First-principles data

According to DFT-r2SCAN, Ce<sub>2</sub>Ta<sub>4</sub>C<sub>5</sub> in C2/m, #12 has a cell volume V (Z = 2) of 297.7 Å³ and a volume per atom of 13.53 Å³.
At the optB88-vdW level, MnFeCoGe in F-43m, #216 shows a volume of the conventional unit cell of 184.6 Å³ and a number of formula units Z of 4.
According to Stillinger-Weber (force field), Cd<sub>3</sub>Zn<sub>2</sub>S<sub>3</sub>Se<sub>2</sub> in R3m, #160 has a unit cell volume (hexagonal axes) of 720.5 Å³, a number of atoms in the cell of 30 and a volume per atom of 24.02 Å³.
At the DFT-PBEsol level, PtAl3 in Cmcm shows a volume of the conventional unit cell of 239.0 Å³ and a number of atoms in the cell of 16.